First-principles data

We ran PBEsol+U on the (11-20) surface of UBi2O6 (space group P-3m1) (7.7 Å film) and found that its calculated band gap Eg is 2.09 eV.

We ran r²SCAN on Li2ReO3 (space group R-3c) and found that its TN is 619 K, its mean-field transition temperature TMF is 836 K, its Weiss temperature θW is -812 K, its magnon band width is 191 meV and its maximum spin-wave velocity is 68 km s⁻¹.

We ran r2SCAN+U on ZnCrSnF6 (space group Cc) and found that its per-atom electron population of the occupied Zn(3d) states is 9.9, its band center ε_3d − E_VBM of occupied Zn states is -6.02 eV, its per-atom electron population of the occupied Cr(3d) states is 4.3, its band center ε_3d − E_VBM of occupied Cr states is -1.20 eV, its per-atom electron population of the occupied Sn(5s) states is 1.8 and its band center ε_5s − E_VBM of occupied Sn states is -4.39 eV.

When Ru5AlGe4 (space group P4/mmm) is calculated with r²SCAN, the worst-axis ρ0λ is 20.1 ×10⁻¹⁶ Ω m².

When CuAg2VS3Se (space group Cm) is calculated with HSE06, the mean atomic volume is 25.5 Å³ per atom.

We ran r²SCAN on W4Fe2Ge (space group Pnma) and found that its maximum magnetic moment on an individual atom is 2.61 μB, its volume magnetization μ0M is 0.00 T, its abs((N_↑ − N_↓)/(N_↑ + N_↓)) at EF is 0.00 % and its magnetic energy difference ΔE = E_other − EFM (lowest-energy other order) is -17 meV per magnetic atom.

We ran r²SCAN on Mo3Zn3C (space group Fd-3m) and found that its volume-specific absorption cross-section σ_abs/V of a small sphere in H₂O (400–700 nm) is 11 μm²/μm³ and its volume-specific absorption cross-section σ_abs/V of a small sphere in H₂O (700–1350 nm) is 3.4 μm²/μm³.

When the (110) surface of tetragonal dimolybdenum boride (terminated by Mo over 2 B and, on the other side, terminated by 2 Mo over Mo) is calculated with r²SCAN, the average surface formation energy is 3.48 J/m² and the isotropic part of the mean tensile surface stress is 3.1 N/m.